DFT results

Formula, Symmetry, Case, Functional, Remark, Result, experiment
germanium diselenide, Ibam, -, r2SCAN+rVV10, elastically unstable, mass density 4.40 g/cm³, GeSe2 (amorphous): density = 4.22 g/cm³
Ca2HfSe4, Pbam, -, r2SCAN+rVV10, -, cell volume per atom 25 Å3/atom, -
Sn2Ti6S, P-62m, -, r²SCAN, -, modulus of rigidity 59.0 GPa; Young's modulus E 153 GPa; Poisson's ratio σ 0.30; mass density 5.98 g/cm³; bulk modulus of elasticity 128 GPa; universal anisotropy index A^U 0.55, -
YAgAu4Al2, R-3m, -, r²SCAN, -, perceptual lightness L* 85; redness (a*) 1; CIELAB b* 13; chroma C* 13, -
crystalline NbN/amorphous Al2O3 stack, -, -, r²SCAN, a learned potential made the glass, vacuum work function of the separated metal slab 2.939 eV; unrelaxed W_sep 1.584 J/m2, -
Pb2TlO2I, P2_1/m, -, r2SCAN+rVV10, -, calculated E_g 2.4 eV, -
HgZn4S3Se2, Imm2, -2.4% biaxial strain in the (100) plane, Stillinger-Weber (force field), -, cell volume per atom 22 Å3/atom, -
Mo5V2Ta, I4/mmm, -, GGA-PBEsol, -, N(E) within ~0.2 eV of E_F 0.533 states/eV per atom, -